First-principles data

* W3Fe in P4/mmm: r2SCAN density 16.68 g/cm³, energy above competing phases 364 meV/atom, cohesive energy 6.78 eV/atom, states at Fermi level 0.51 per eV per atom
* KTlBr4 in Pnna: r²SCAN+rVV10 hole mass (along c) 2.8 m_e, hole mass (along b) 2.9 m_e, hole mass (along a) 6.9 m_e
* Cu12Hg5Sn6BPSe18S5 in P1: r²SCANh volume 23.0 Å³ per atom
* Zn2GaV3O8 in R-3: r²SCAN+U energy above hull 8 meV/atom, density 5.39 g/cm³
* AgCu2TaSe4 in P-42m, F on the Se site (F_Se): HSE06 transition level above valence band (+1/0) 1.62 eV, transition level below conduction band (+1/0) 0.69 eV, transition level above valence band (0/-1) 1.74 eV, transition level below conduction band (0/-1) 0.57 eV
* MgAg3 in P63/mmc: r2SCAN interband ε2 (3 eV) 1.5, interband ε2 (5 eV) 3.6
* ordered KAlSe0.5S1.5 in Cm: HSE06 volume 21.3 Å³ per atom
* ordered La3AsTe1.5S0.5 in C2/m: r²SCAN+rVV10 width of hyperbolic range 0.00 eV, mean interband ε2 from 800 to 2500 nm 13
* MgCo4(P2O7)4 in P1: r²SCAN+U electron density of states mass 11 m_e, effective density of conduction states at 300 K 8.6e+20 per cm³, distance to the next conduction band of its spin 1.26 eV, distance to the conduction bottom of the other spin 0.18 eV, hole mass 6.0 m_e, hole density of states mass 3.8 m_e
* Ta5Nb in Cmmm: r2SCAN unscreened plasma energy of free electrons 8.18 eV, least unscreened plasma energy over polarisations 7.75 eV, lowest plasmon 21.73 eV, plasmonic quality −ε1/ε2 at 633 nm 0.55, sunlight absorbed by an opaque piece 32 %, daylight through a 10 nm film 43 %
* GdTl3 in Pm-3m: r2SCAN elastic constant (C11) 72.2 GPa, elastic constant (C12) 44.0 GPa, elastic constant (C44) 23.4 GPa
* Na2LiSbCl6 in R3: r²SCAN+rVV10 distance to the next valence band 1.24 eV
* TiPd3Pt4 in I4/mmm: r2SCAN resistivity times mean free path along worst axis 20.0 ×10⁻¹⁶ Ω m²
* Ba2HfS4 in I4/mmm, (110) surface, ending in half a plane of S over Ba2HfS2, from the bulk band edges: r²SCAN+rVV10 surface ionization energy 5.91 eV
* CdSb4O9 in P2/c: r2SCAN formation energy -1.40 eV per atom
* YIn3O3 in P3: r2SCAN formation energy -2.00 eV per atom